First-principles data

BEEF-vdW gives HfNbCoSi$_{2}$ in #12 a unit cell volume of 298.3 Å³ and a number of formula units Z of 4.
rVV10 predicts that C5FeO5 in C2/c has a unit cell volume (Z = 4) of 666.8 Å³.
r²SCAN gives MgZr$_{6}$Al in #38 a unit cell volume (48 atoms) of 1039 Å³.
r²SCAN gives KNa3Mg4F12 in Im-3 a unit cell volume of 462.4 Å³ and a number of atoms in the cell of 40.
SevenNet-l3i5+D3(BJ) (machine-learned potential) predicts that Ge$_{2}$ZrO$_{6}$ in #71 has a unit cell volume of 182.8 Å³, a number of formula units Z of 2 and a volume per atom of 10.16 Å³.
r²SCAN gives SnGe$_{5}$ in #11 a unit cell volume (Z = 2) of 297.4 Å³.
r²SCAN predicts that NdNiGe in #62 has a unit cell volume of 228.5 Å³, a number of atoms in the cell of 12 and a volume per atom of 19.04 Å³.
HSE06 predicts that WRh$_{3}$ in #194 has a unit cell volume (8 atoms) of 110.6 Å³ and a volume per atom of 13.82 Å³.
PBEsol predicts that Ni$_{4}$SiGe$_{3}$ in #6 has a unit cell volume of 102.5 Å³ and a number of atoms in the cell of 8.
LDA predicts that Sn$_{3}$SiGe$_{2}$C$_{2}$ in #156 has a unit cell volume (8 atoms) of 155.2 Å³ and a volume per atom of 19.40 Å³.
r²SCAN+rVV10 predicts that sphalerite-type CdTe has a unit cell volume of 278.6 Å³ and a number of atoms in the cell of 8.
BEEF-vdW predicts that BiSbSTe$_{2}$ in #12 has a unit cell volume (Z = 4) of 673.7 Å³ and a volume per atom of 33.69 Å³.
r²SCAN gives V$_{2}$InC in #194 a unit cell volume of 106.1 Å³, a number of atoms in the cell of 8 and a volume per atom of 13.26 Å³.
r²SCAN gives NbSbO4 in Pna21 a unit cell volume (Z = 4) of 326.6 Å³ and a volume per atom of 13.61 Å³.
PBEsol gives TiSi2O6 in C222 a unit cell volume (18 atoms) of 282.4 Å³ and a volume per atom of 15.69 Å³.
r²SCAN predicts that SrRh in #194 has a unit cell volume of 109.3 Å³ and a number of atoms in the cell of 4.
PET-OMat-S (machine-learned potential) predicts that Sn$_{3}$Ge$_{2}$Si$_{7}$ in #156 has a unit cell volume (12 atoms) of 294.9 Å³.
PET-OMat-S (machine-learned potential) gives IrSe$_{2}$ in #12 a unit cell volume of 360.2 Å³ and a number of formula units Z of 6.
PBE+D3 predicts that GaP in #166 has a unit cell volume (hexagonal axes) of 252.4 Å³ and a number of formula units Z of 6.
HSE12s predicts that Ga3Al2N2P3 in R3m has a unit cell volume (hexagonal axes) of 493.4 Å³ and a number of formula units Z of 3.
PET-OMat-S (machine-learned potential) predicts that MnPSiO in #26 has a unit cell volume (Z = 2) of 139.5 Å³ and a volume per atom of 17.44 Å³.
r²SCAN predicts that Ta$_{2}$Nb$_{3}$As$_{5}$ in #12 has a unit cell volume (20 atoms) of 379.8 Å³.
optB88-vdW gives PtTe in #160 a unit cell volume (hexagonal axes) of 430.2 Å³, a number of atoms in the cell of 18 and a volume per atom of 23.90 Å³.
PBE gives Cd$_{4}$CF$_{4}$ in #139 a unit cell volume of 255.1 Å³ and a number of atoms in the cell of 18.